Calculations on TiRh5 (Cmmm) with HISS yield a volume of the unit cell (12 atoms) of 163.0 Å³.